Calculated properties

Q: What does DFT (LDA) give for Sb3GaN4 (P3m1)?
A: The volume of the unit cell is 122.3 Å³, the number of formula units Z is 1 and the volume per atom is 15.29 Å³.

Task: estimate the DFT-r2SCAN result for Ca6Ag2Al (Immm).
Answer: volume of the conventional unit cell 1119 Å³ and number of atoms in the cell 36